At the r²SCAN+rVV10 level, CrB-type ZrPt shows a unit cell volume (8 atoms) of 151.6 Å³ and a volume per atom of 18.95 Å³.

According to MACE-MPA-0 (machine-learned potential), SiCO4 [C2221] has a unit cell volume (Z = 4) of 255.0 Å³.

At the r2SCAN meta-GGA level, YLi2Sn2 [P4/nmm] (remark: doubtful: it relaxed to a cell whose proportions differ from the given one's by over 8%) shows a unit cell volume of 222.7 Å³ and a number of formula units Z of 2.

According to DFT (PBEsol), RuB2 [Pmmn] has a unit cell volume (6 atoms) of 53.07 Å³ and a volume per atom of 8.844 Å³.

According to rVV10, 1T-VTe2 [P-3m1] has a unit cell volume (3 atoms) of 79.71 Å³.

According to DFT (PBEsol), CsRbSbF5 [No. 38] has a unit cell volume (Z = 4) of 651.1 Å³ and a volume per atom of 20.35 Å³.

According to r2SCAN meta-GGA, Y15FeGe16O56 [Cm] has a unit cell volume of 1938 Å³, a number of atoms in the cell of 176 and a volume per atom of 11.01 Å³.

According to HSE06 hybrid DFT, CaF2 (calcium fluoride) [No. 225] has a unit cell volume of 164.4 Å³, a number of atoms in the cell of 12 and a volume per atom of 13.70 Å³.

At the r²SCAN+D3(BJ) level, CaClI [No. 12] shows a unit cell volume of 412.2 Å³ and a number of atoms in the cell of 12.

According to r²SCAN+rVV10, RbNaHfBr6 (rubidium sodium hafnium bromide) [No. 163] has a unit cell volume (18 atoms) of 642.6 Å³.

According to SevenNet-l3i5+D3(BJ) (machine-learned potential), K2Ag2TiSe4 [C222] has a unit cell volume (18 atoms) of 476.7 Å³.

At the PET-OMAD-S (machine-learned potential) level, HfSiC2 [No. 156] shows a unit cell volume of 156.0 Å³ and a number of atoms in the cell of 12.

At the DFT (PBEsol) level, Fe4IrCoSi2 (iron iridium cobalt silicide) [No. 115] shows a unit cell volume (8 atoms) of 90.02 Å³.

At the r²SCAN+rVV10 level, KAlGeSe3 [No. 11] shows a unit cell volume of 302.8 Å³ and a number of formula units Z of 2.

At the HSE06 hybrid DFT level, intermetallic Sc3Ir2Ag3 [No. 189] shows a unit cell volume (Z = 1) of 148.2 Å³ and a volume per atom of 18.53 Å³.

At the r2SCAN meta-GGA level, HfNbAu [P4/nmm] shows a unit cell volume (6 atoms) of 113.2 Å³.

At the SevenNet-l3i5 (machine-learned potential) level, In3GaAsSb3 [No. 160] shows a unit cell volume (hexagonal axes, 24 atoms) of 796.3 Å³ and a volume per atom of 33.18 Å³.

According to PET-OMAD-S+D3(BJ) (machine-learned potential), SiGe2N4 [No. 122] has a unit cell volume (28 atoms) of 295.5 Å³.

At the SevenNet-l3i5 (machine-learned potential) level, ScTaO4 (scandium tantalum oxide) [No. 36] shows a unit cell volume of 314.4 Å³, a number of formula units Z of 4 and a volume per atom of 13.10 Å³.

At the DFT (PBEsol) level, high quartz (SiO2) shows a unit cell volume (9 atoms) of 124.7 Å³.

According to r2SCAN meta-GGA, ScTa2C3 [C2/m] has a unit cell volume (Z = 4) of 273.8 Å³ and a volume per atom of 11.41 Å³.

At the DFT (PBE) level, B2 PdCa shows a unit cell volume of 44.39 Å³ and a number of atoms in the cell of 2.

According to SCAN, Ti2Cd [I4/mmm] has a unit cell volume of 107.6 Å³ and a number of atoms in the cell of 6.

According to MACE-MPA-0 (machine-learned potential), BiAlO3 [R32] has a unit cell volume (hexagonal axes, 30 atoms) of 374.7 Å³ and a volume per atom of 12.49 Å³.